First-principles data

Formula & Symmetry & Case & Method & Remark & Result \\
\hline
CsAgPuSeS$_2$ & P2$_1$/m, monoclinic & - & r2SCAN+rVV10 & - & calculated E$_g$ (with SOC) 0.07 eV \\
Mg$_2$Ti$_2$Ir$_2$InAl & P-4m2, tetragonal & -1% biaxial strain in the (001) plane & GW (G0W0@PBEsol) & - & calculated lowest direct bandgap 1.286 eV; median energy of optical excitations 2.913 eV \\
Zn16Ti7SiO32 & C2/m & - & r2SCANh & - & D$_{calc}$ 5.39 g/cm3; ΔE vs. competing phases 46 meV atom⁻¹ \\
Ba$_2$SnSbAs & P2$_1$/m, monoclinic & - & r2SCAN + SOC & The undoped crystal's own electrons and holes change the coefficient by 10 μV/K or more up to 10¹⁹ per cm³ at 300 K, up to 10²⁰ at 600 K and up to 10²⁰ at 900 K, and the second set's often at heavier doping and lower temperature too. Those values, of which some even have their sign reversed, hang on the gap, and on giving electrons and holes the same relaxation time. r2SCAN usually makes a gap too narrow. HSE06 gives these bands a gap of 0.28 eV & undoped Seebeck coefficient along the third-best conducting direction at 600 K -18 uV/K; undoped Seebeck coefficient along the third-best conducting direction at 900 K -32 uV/K \\
Cd$_{17}$Ge$_2$Te$_{17}$ & Pmm2, orthorhombic & - & r2SCAN+rVV10 & - & modulus of elasticity in shear 14 GPa; Young's modulus of elasticity 38 GPa \\
vanadium manganese silicide V$_4$Mn$_5$Si & P4/mmm, tetragonal & - & r2SCAN & - & elastic constant C$_{11}$ 187 GPa; elastic constant C$_{12}$ 68.2 GPa; elastic constant C$_{13}$ 32.5 GPa; elastic constant C$_{33}$ 262 GPa; elastic constant C$_{44}$ 91.1 GPa; elastic constant C$_{66}$ 101 GPa \\
a-Ge$_{29}$Sb$_{18}$Se$_{53}$ (at.%) & - & - & r2SCAN+rVV10 & a learned potential made the glass; this method failed its lab check; its conductivities tend to be low & 100 K thermal conductivity by the Allen-Feldman (AF) method 0.147 W/m·K; 150 K thermal conductivity by the Allen-Feldman (AF) method 0.156 W/m·K; 200 K thermal conductivity by the Allen-Feldman (AF) method 0.160 W/m·K; 250 K thermal conductivity by the Allen-Feldman (AF) method 0.162 W/m·K; 400 K thermal conductivity by the Allen-Feldman (AF) method 0.164 W/m·K; 500 K thermal conductivity by the Allen-Feldman (AF) method 0.165 W/m·K \\
BaZnPF & P4/nmm, tetragonal & at 300 K & r2SCAN & - & a-axis lattice thermal conductivity of a single 100 nm grain 3.8 W/m·K; grain-interior phonon thermal conductivity parallel to b at 100 nm grain size 3.8 W/m·K; intragrain lattice thermal conductivity along c for a grain size of 100 nm 2.1 W/m·K \\
Mn$_2$(PO$_4$)(P$_2$O$_7$) & P-1, triclinic & - & r2SCAN+U & - & closest P–O contact distance 1.49 Å; closest Mn–O contact distance 1.81 Å \\
Sr-Rh-Ir compound Sr$_2$Rh$_3$Ir & R-3m, rhombohedral & - & r2SCAN & - & B$_0$ 128 GPa \\
Ga4Al3P7 & R3 & As substituting for P (site 3 of 3), 1 in 21 & HSE06 & - & substitutional energy 0.15 eV \\
Rb$_2$(O$_2$)(OH) & Fmmm, orthorhombic & - & r2SCAN & - & energy above the convex hull 28 meV atom⁻¹; atomization energy per atom 3.20 eV per atom; D$_{calc}$ 3.55 g/cm3 \\